At the Stillinger-Weber (force field) level, Cd2Hg3Se2TeS2 (space group Pm, no. 6) shows a cell volume of 555.9 Å³, a number of atoms in the cell of 20 and a volume per atom of 27.80 Å³.
At the LDA level, rock-salt LaSb (space group Fm-3m) shows a volume of the conventional unit cell of 263.8 Å³ and a number of formula units Z of 4.
At the r²SCAN+rVV10 level, YRhTiO5 (space group Pbam, no. 55) shows a unit-cell volume of 368.6 Å³ and a number of formula units Z of 4.
According to BLYP, Rb2CO3 (space group P21/c) (remark: it relaxed far from the starting structure) has a unit-cell volume of 486.2 Å³ and a number of atoms in the cell of 24.
According to HSE06, Ni3Ag6In2 (space group C2/m, no. 12) has a cell volume of 354.9 Å³, a number of atoms in the cell of 22 and a volume per atom of 16.13 Å³.
At the PBEsol level, Hf3Zr3N4 (space group Cm, no. 8) shows a unit cell volume of 277.3 Å³ and a number of formula units Z of 2.
At the r2SCAN level, ZrNi2Ga3 (space group P6/mmm, no. 191) shows a conventional cell volume of 86.22 Å³ and a number of atoms in the cell of 6.
At the r2SCAN level, Hf3ReRh2 (space group P4/mmm, no. 123) shows a unit-cell volume of 103.2 Å³ and a number of formula units Z of 1.
At the PBE level, InGa3Sb3As (space group P3m1, no. 156) shows a unit cell volume (8 atoms) of 240.2 Å³.
According to PBEsol, FeVO3 (space group R3c, no. 161) has a unit cell volume (hexagonal axes, 30 atoms) of 289.4 Å³.
According to GFN1-xTB (tight binding), ordered In0.25Ga0.75As (space group P3m1, no. 156) has a unit cell volume (8 atoms) of 194.7 Å³.
At the MACE-MPA-0 (machine-learned potential) level, LaLu2ScO6 (space group P3m1, no. 156) shows a cell volume of 132.6 Å³ and a number of atoms in the cell of 10.